Simulation summary

r2SCAN0 run on CsBeF3 (space group Pm-3m) finished: net magnetic moment per formula unit = 0.00 μB
r2SCAN+rVV10 run on Nb2Se5 (space group No. 11) finished: net magnetic moment per formula unit = 0.00 μB
r2SCANh run on CuInTeS (space group I212121) finished: net magnetic moment per formula unit = 0.00 μB
r2SCAN+rVV10 run on CaMgSe2 (space group No. 166) finished: net magnetic moment per formula unit = 0.00 μB
r2SCAN run on MgZn2BeS4 (space group Pc) finished: net magnetic moment per formula unit = 0.00 μB
r2SCAN run on Ta3BC2 (space group No. 63) finished: net magnetic moment per formula unit = 0.00 μB
PBEsol+SOC run on gamma′-Co3Al finished: net magnetic moment per formula unit = 3.85 μB
r2SCAN run on Rb2WN2F2 (space group No. 42) finished: net magnetic moment per formula unit = 0.00 μB
r2SCAN run on Co2ZrGa (space group P63/mmc) finished: net magnetic moment per formula unit = 0.00 μB
r2SCAN run on Be3CH2 (space group No. 189) finished: net magnetic moment per formula unit = 0.00 μB
PBE run on CrCl2 (space group No. 34) finished: net magnetic moment per formula unit = 0.00 μB
r2SCAN run on LaTiNbO6 (space group R3) finished: net magnetic moment per formula unit = 0.00 μB
LDA run on MnHgSe2 (space group R-3m) finished: net magnetic moment per formula unit = 2.72 μB
PBEsol run on MnCa4S5 (space group No. 187) (remark: another spin order may be lower) finished: net magnetic moment per formula unit = 5.0 μB
r2SCAN+rVV10 run on Dy6H8S5 (space group R-3m) (remark: 4f moments left out) finished: net magnetic moment per formula unit = 0.00 μB
HSE06 run on marcasite-type RuP2 finished: net magnetic moment per formula unit = 0.00 μB
PBEsol run on GdCo2B2C (space group No. 139) (remark: other calculations of this phase find no net moment) finished: net magnetic moment per formula unit = 6.78 μB
r2SCAN+rVV10 run on Li22Cu7Ge7Te4 (space group R3m) finished: net magnetic moment per formula unit = 0.00 μB
LDA run on La2NiSnO6 (space group P4/mmm) (remark: another spin order may be lower) finished: net magnetic moment per formula unit = 0.65 μB
r2SCAN run on TaNbN2 (space group No. 187) finished: net magnetic moment per formula unit = 0.00 μB
r2SCAN+U run on Sr3Ti6Ta2O21 (space group No. 193) (remark: the magnetic order is undecided) finished: net magnetic moment per formula unit = 2.00 μB
r2SCAN run on Pd6AuBi (space group No. 225) finished: net magnetic moment per formula unit = 0.00 μB
revPBE run on Sb2MnFeO6 (space group R3) (remark: not the ground state) finished: net magnetic moment per formula unit = 7.69 μB
r2SCAN run on GdRuSb2 (space group No. 129) finished: net magnetic moment per formula unit = 0.00 μB